DFT results

crystal, symmetry, system, method, remark, result
potassium barium arsenide KBaAs, F-43m, -, DFT (PBEsol), -, calculated band gap E_g 0.90 eV
RbCa2Ta3O10, P4/mmm, holes, r²SCAN + spin-orbit coupling, -, Seebeck coefficient α for a doping density of 1e+18/cm³ at 900 K 814 μV/K; Seebeck coefficient α for a doping density of 1e+19/cm³ at 900 K 615 μV/K; Seebeck coefficient α for a doping density of 1e+20/cm³ at 900 K 417 μV/K; Seebeck coefficient α for a doping density of 1e+21/cm³ at 900 K 215 μV/K
Fr2SeBr4, I4/mmm, -, r²SCAN+rVV10, -, energy separation ΔE to the next valence band 0.77 eV
Al2Ca3Si3O12 garnet, -, "Al-on-Ca antisite, at the chemical potential limit most favorable to the defect", r²SCAN with HSE06 band edges, -, formation energy in the +1 charge state with the Fermi level at the valence band maximum -2.47 eV; formation energy in the 0 charge state with the Fermi level at the valence band maximum 3.61 eV; formation energy in the -1 charge state with the Fermi level at the valence band maximum 10.31 eV
lithium rhodium hydride Li3RhH4, Cmcm, -, r2SCAN meta-GGA, -, ΔE_hull 0.0 meV per atom; cohesive energy 2.91 eV per atom; density 2.90 g/cc
R-3c Al2O3(0001) on P-3m1 Ge2As2Te5(0001), -, -, r²SCAN+rVV10, -, interfacial work of separation 0.50 J/m²; minimum distance across the interface d_min 2.92 angstrom; dipole-induced potential shift at the interface 0.90 eV
ordered Mg0.125Zn0.875Se, F-43m, "N replacing Se, Wyckoff 16e, fractional coordinates (0.13, 0.13, 0.13), defect formation energy minimized over allowed chemical potentials", r²SCAN with HSE06 band edges, further charges may be stable, midgap formation energy 1.53 eV
potassium lanthanum hafnium sulfide K3La3HfS8, R-3m, -, r²SCAN+rVV10, -, electron occupation of the 3p subshell per sulfur atom 4.9; mean energy of the filled sulfur 3p states measured from the valence band edge -1.25 eV
SrTlSbI6, P312, -, r²SCAN+rVV10, -, ab-plane hole mass 0.89 m_0; hole effective mass along the c axis 1.8 m_0
MnCo2Pd intermetallic, P4mm, 9 GPa, DFT (PBEsol), -, lowest zone-center optical phonon frequency (negative if imaginary) 133.1 1/cm
sodium dysprosium yttrium telluride Na3Dy2YTe6, C2/m, -, r²SCAN+rVV10, -, m_e* 0.45 m_0
CsNa2Sb, Fm-3m, -, GW (G₀W₀@HSE06), -, calculated band gap E_g 1.76 eV